Calculated properties

HSE06 + spin-orbit coupling gives valence-band holes in Sr3MgPtO6 [R-3c] (remark: The holes are so heavy that they may hop rather than move in bands, which the calculation assumes) a Seebeck coefficient at 900 K (doping 1e+18 per cm³) of 798 μV/K, a Seebeck coefficient at 900 K (doping 1e+19 per cm³) of 600 μV/K, a Seebeck coefficient at 900 K (doping 1e+20 per cm³) of 401 μV/K and a Seebeck coefficient at 900 K (doping 1e+21 per cm³) of 198 μV/K. r²SCAN predicts that MgNi6Ge6 [P6/mmm] has a percent change of axes for 1 percent of volume (a) of 0.40 and a percent change of axes for 1 percent of volume (c) of 0.20. r²SCAN predicts that TlSc(BO3)2 [R-3] has an electron density of states mass of 1.0 m_e, an effective density of conduction states at 300 K of 2.6e+19 per cm³, a distance to the next conduction band of 2.47 eV, a hole mass of 1.5 m_e, a hole density of states mass of 3.6 m_e and an effective density of valence states at 300 K of 1.7e+20 per cm³. r2SCAN+rVV10 with HSE06 band edges predicts that Pm-3m PdCu3(100) on P63mc CdSe(11-20) (remark: this method failed a lab check: a barrier's change between two metals on one substrate) has an electron barrier of -0.41 eV and a hole barrier of 1.86 eV. r2SCAN+rVV10 predicts that SiS2 [P2_1/c] (at 300 K) has a frequency below which heat is carried (50%) of 58 cm-1 and a frequency below which heat is carried (90%) of 221 cm-1. r²SCAN gives Rb3NaBe2H8 [P-3m1] a distance to the next valence band of 0.44 eV. r²SCAN predicts that SrHfGeO5 [C2/c] (at 600 K) has a frequency below which heat is carried in 100 nm grains (50%) of 90 cm-1 and a frequency below which heat is carried in 100 nm grains (90%) of 588 cm-1. r2SCAN+rVV10 predicts that Sr6Bi3P [P21/c] has a field gradient Vzz (P) of 1.65 ×10²¹ V/m² and a field gradient's asymmetry (P) of 0.84. LDA gives Re substituting for Mn in VMn2Al5 [I4/mmm] (1 in 8) a density of states within about 0.4 eV of the Fermi level of 0.607 states/eV per atom, a spin polarisation near the Fermi level of -19.29 %, a net spin moment of the cell of 14.97 μB and a largest spin moment on one atom of 2.081 μB. r2SCAN+rVV10 predicts that BaCuSbSe3 [Pbam] has a formation energy of -1.00 eV per atom. r²SCAN gives NpNi2Ge2 [I4/mmm] a plasma frequency of 3.46 eV, a rms Fermi velocity of 3.22 ×10⁵ m/s, a lowest plasma frequency of 3.14 eV and a highest plasma frequency of 4.01 eV. HISS gives the (311) surface plane of L12 MnNi3 [Pm-3m] (6.3 Å film) a density of states within about 0.2 eV of the Fermi level of 0.231 states/eV per atom, a spin polarisation near the Fermi level of 1.19 % and a largest spin moment on one atom of 4.319 μB. r²SCAN predicts that Zn2Ta2O7 [C2/c] has an electron mass (at 8° from the normal to the ab plane) of 1.2 m_e, an electron mass (at 8° from a) of 2.0 m_e and an electron mass (along b) of 4.6 m_e. r2SCAN+rVV10 with HSE06 band edges gives the cubic ZnS (110)/Ag2ZnSnS4 (001) interface, coincidence cell 2 a valence offset (film less substrate) of -1.22 eV and a conduction offset (film less substrate) of 0.862 eV. r2SCAN+rVV10 predicts that C6H14N4O2 [C2/c] has a bulk over shear modulus of 1.83, a longitudinal sound speed of 5.33 km/s, a transverse sound speed of 3.00 km/s, a mean sound speed of 3.34 km/s, a Debye temperature of 505 K and a minimum lattice thermal conductivity of 1.6 W/(m K). r²SCAN gives CaAu5Ge2 [Immm] a plasma frequency of 4.81 eV, a rms Fermi velocity of 7.84 ×10⁵ m/s, a resistivity times mean free path of 17.3 ×10⁻¹⁶ Ω m², a lowest plasma frequency of 4.74 eV, a highest plasma frequency of 4.87 eV and a resistivity times mean free path along best axis of 16.2 ×10⁻¹⁶ Ω m².